Computed values

[r2SCAN+SOC] 1T-TiSSe, 2D slab, 5 ML (remark: doubtful: it includes the strain energy of another functional's geometry): cleavage energy = 0.06 J/m²
[DFT-r2SCAN] trigonal LaGeTaO6 in P312: net moment = 0.00 μB per atom
[r2SCAN+rVV10] trigonal RbNaSeO3 in P-3m1: density = 4.00 g/cm³, energy above competing phases = -5 meV/atom, cohesive energy = 3.82 eV/atom
[r2SCAN+U] rhombohedral Ni2FeSbO6 in R-3: density = 6.16 g/cm³, energy above competing phases = 22 meV/atom
[DFT-r2SCAN] NaGaTi2O6 in Pmm2: net moment = 0.00 μB per atom
[DFT-r2SCAN] tetragonal Sr2ZnN2 in I4/mmm: density = 4.70 g/cm³, cohesive energy = 3.65 eV/atom
[r2SCAN+rVV10] wurtsalt ZnZrN2 in P3m1: field gradient Vzz at Zn = -5.80 10²¹ V/m², asymmetry η of the gradient at Zn = 0.00, frequency of ⁶⁷Zn's highest NQR line = 5.14 MHz, quadrupole coupling of ⁶⁷Zn = 17.12 MHz
[DFT-PBE] hexagonal LiEuAs in P-62m: density = 5.76 g/cm³, energy above competing phases = -61 meV/atom, cohesive energy = 3.22 eV/atom, states at Fermi level = 0.14 per eV per atom
[r2SCAN+U] elpasolite Cs2KVF6: density = 4.22 g/cm³, energy above competing phases = -45 meV/atom [measured: density = 4.2 g/cm³ (elpasolite, powder)]
[DFT-PBE] orthorhombic NbPt in Cmcm, (001)-oriented surface: surface energy = 2.25 J/m²
[PET-OMAD-S (machine-learned potential)] trigonal ordered Sn0.25Si0.75 in P3m1: shear modulus (Hill average) = 36.14 GPa, Young's modulus (Hill average) = 92.46 GPa, elastic constant C11 = 119.5 GPa, elastic constant C12 = 47.23 GPa, elastic constant C13 = 37.60 GPa, elastic constant C33 = 145.4 GPa
[r2SCAN+rVV10] cubic Cs3SbSe3 in P213: density = 4.29 g/cm³, energy above competing phases = -77 meV/atom, cohesive energy = 3.05 eV/atom